Within r2SCAN meta-GGA, GaCu2SrSe4 [No. 121] is found to have an Im ε_inter at ħω = 0.5 eV of 15, an Im ε_inter at ħω = 0.75 eV of 6.5, an Im ε_inter at ħω = 1 eV of 1.4, an Im ε_inter at ħω = 1.25 eV of 1.7, an Im ε_inter at ħω = 1.5 eV of 1.8 and an Im ε_inter at ħω = 2 eV of 3.1. Co2Fe [No. 139] was studied in r2SCAN meta-GGA, where its Im ε_inter at ħω = 3 eV equals 15 and its Im ε_inter at ħω = 5 eV equals 4.9. Within r2SCAN meta-GGA, AuPd2Sc2 [No. 15] is found to have an Im ε_inter at ħω = 3 eV of 12 and an Im ε_inter at ħω = 5 eV of 8.3. Within r2SCAN meta-GGA, IrAsO4 [No. 109] is found to have an Im ε_inter at ħω = 0.5 eV of 0.48, an Im ε_inter at ħω = 0.75 eV of 0.53, an Im ε_inter at ħω = 1 eV of 4.8, an Im ε_inter at ħω = 1.25 eV of 5.3, an Im ε_inter at ħω = 1.5 eV of 4.1 and an Im ε_inter at ħω = 2 eV of 4.0.